## Au<sub>3</sub>Cu<sub>5</sub>Sn<sub>8</sub> [P-3m1, No. 164], neutral antisite copper on the gold sublattice (CuAu) (site 1 of 2), supercell of 48 atoms
r2SCAN results
density of states within about 0.4 eV of the Fermi level: 0.328 states/eV per atom

## Ti<sub>2</sub>NbFe<sub>5</sub>B<sub>2</sub> [P4/mbm, No. 127]
r2SCAN results
theoretical band gap: 0.0 eV

## RbPrSe<sub>2</sub>(10-14) grown on TiO<sub>2</sub>(100) [P4<sub>2</sub>/mnm]
r2SCAN+rVV10 with HSE06 band edges results
remark: 4f levels left out
valence offset (film less substrate): 2.27 eV
conduction offset (film less substrate): 1.41 eV

## YbPtGa [Pnma, No. 62]
r2SCAN results
bulk modulus: 107 GPa

## a-Ti–Si–Nb–O (15.1 at.% Ti, 10 at.% Si, 7.1 at.% Nb and 67.8 at.% O)
r2SCAN+rVV10 results
remark: a learned potential made the glass
harmonic heat capacity (500 K): 0.771 J/(g K)
harmonic heat capacity (600 K): 0.807 J/(g K)

## Sr2Ca2Zn3 [R-3m]
r2SCAN results
elastic constant (C11): 47.9 GPa
elastic constant (C12): 15.2 GPa
elastic constant (C13): 13.8 GPa
elastic constant (C33): 36.2 GPa
elastic constant (C44): 14.9 GPa
elastic constant (C14): 1.3 GPa

## CaMoB3 [P21/m]
r2SCAN results
quadrupole coupling size (Mo): 2.97 MHz
highest NQR line (Mo): 0.834 MHz

## Dy<sub>2</sub>OS<sub>2</sub> [Pnma, No. 62], sulfur vacancy defect (VS), Wyck. 4c, x/a = 0.4, y/b = 0.25, z/c = 0.01
r2SCAN with HSE06 band edges results
remark: further charges may be stable
zero phonon line (hole capture at charge +1): 2.02 eV
mean phonon energy (hole capture at charge +1): 29 meV